First-principles data

- Cr2WSbO8 [P2]: r²SCAN volume of the conventional unit cell 127.6 Å³, number of atoms in the cell 12, volume per atom 10.63 Å³
- AuPt3Sb8 [R-3]: PET-MAD-S 1.6 (machine-learned potential) volume of the conventional unit cell (hexagonal axes, 36 atoms) 848.8 Å³, volume per atom 23.58 Å³
- Al2Ti3Y3C2 [P4mm]: PBE volume of the conventional unit cell 187.7 Å³, number of formula units Z 1, volume per atom 18.77 Å³
- InIrLu [P-62m]: r²SCAN volume of the conventional unit cell (9 atoms) 183.2 Å³, volume per atom 20.36 Å³